DFT results

Formula  Space group  Theory  Remark  Result
Ca2ZnSe2S  Cmc21  hybrid DFT (HSE06)  -  conventional cell volume (24 atoms) 670.1 Å³; volume per atom 27.92 Å³
GaLiGeO₄  I4̄  MACE-MPA-0 (machine-learned potential)  -  unit-cell volume 184.4 Å³; number of atoms in the cell 14
NbBiK₂O₆  Fm3̄m  DFT (r2SCAN)  -  volume of the unit cell 553.0 Å³; number of atoms in the cell 40; volume per atom 13.83 Å³
nickel nitrate  P2₁/c  r2SCAN+U  -  unit cell volume (Z = 2) 191.2 Å³
rock-salt lutetium monoselenide  Fm3̄m  PET-OMat-S (machine-learned potential)  -  volume of the unit cell 179.1 Å³; number of atoms in the cell 8
MoNb₈Lu₇C₁₆  P1̄  DFT (r2SCAN)  -  volume of the conventional unit cell 392.3 Å³; number of atoms in the cell 32
ordered Sn₀.₄Ge₀.₆  R3m  BEEF-vdW  -  volume of the unit cell (hexagonal axes, 30 atoms) 884.9 Å³
Ga₂Cu₂ScMg  P3̄m1  DFT (r2SCAN)  -  unit-cell volume (6 atoms) 95.89 Å³; volume per atom 15.98 Å³
MoW₃S₂Se₆  P3m1  GFN1-xTB (tight binding)  -  unit cell volume (12 atoms) 222.0 Å³
K₂SiN₂  Ibam  r2SCAN+rVV10  -  unit cell volume 322.2 Å³; number of atoms in the cell 20
Al₄CuRu  P4/mmm  PET-OMAD-S (machine-learned potential)  -  unit cell volume (6 atoms) 96.87 Å³
Ir₂U  Fd3̄m  SevenNet-l3i5 (machine-learned potential)  -  cell volume 427.8 Å³; number of atoms in the cell 24
Zn₂STe  P3m1  DFT (PBE)  -  unit cell volume 98.35 Å³; number of formula units Z 1
Ba2VO4  I4/mmm  r2SCAN+U  -  cell volume V 212.1 Å³; number of formula units Z 2; volume per atom 15.15 Å³
NiK₂As₂  Cmcm  r2SCAN+rVV10  -  cell volume 513.0 Å³; number of atoms in the cell 20; volume per atom 25.65 Å³
Ru₃Ge₂  I4/mmm  DFT (r2SCAN)  -  unit-cell volume (10 atoms) 136.4 Å³
AgKO₂  Pmmm  SevenNet-l3i5 (machine-learned potential)  -  unit-cell volume (4 atoms) 68.39 Å³
Li4Rh2GaPb  I-42d  DFT (PBE)  -  cell volume 479.4 Å³; number of formula units Z 4
In5Al2PAs6  Imm2  DFT (PBEsol)  -  volume of the unit cell 732.7 Å³; number of atoms in the cell 28
Ti₆BSi₂  P6̄2m  DFT (PBE)  -  volume of the unit cell (Z = 1) 132.3 Å³
AuKSe  Cmcm  vdW-DF-C09  doubtful: it relaxed to a cell whose proportions differ from the given one's by over 8%  unit cell volume 322.9 Å³; number of atoms in the cell 12
orthorhombic lanthanum cuprate  -  DFT (r2SCAN)  -  volume of the conventional unit cell 381.4 Å³; number of formula units Z 4
Fe₂Te  Cmcm  rVV10  -  conventional cell volume 217.7 Å³; number of atoms in the cell 12
Ni₂PdWGe₂  P4mm  r2SCAN+rVV10  -  cell volume V 80.53 Å³; number of formula units Z 1; volume per atom 13.42 Å³
ordered Hf₀.₂Ti₀.₈O₂  P4̄2₁m  r2SCAN+U  -  conventional cell volume 326.1 Å³; number of atoms in the cell 30; volume per atom 10.87 Å³
BaPd(IO3)4  P1  LAK  -  unit-cell volume (18 atoms) 314.6 Å³
NbRb₂CsTe₄  I4̄2m  r2SCAN+rVV10  -  unit cell volume 693.1 Å³; number of atoms in the cell 16; volume per atom 43.32 Å³
CrNi₂Te₃  P2₁/m  r2SCAN+rVV10  -  unit cell volume (Z = 2) 264.5 Å³
Fe3Co10Mn  P3m1  DFT (PBEsol)  -  unit cell volume 145.8 Å³; number of formula units Z 1
dimolybdenum carbide  P3̄m1  PET-MAD-S 1.6 (machine-learned potential)  -  volume of the unit cell (3 atoms) 37.69 Å³
Ti2Ru4RhAl3  P4mm  PET-OMat-S (machine-learned potential)  -  unit cell volume (10 atoms) 140.2 Å³
wurtzite AlSb  P63mc  DFT (PBEsol)  -  unit cell volume 117.3 Å³; number of formula units Z 2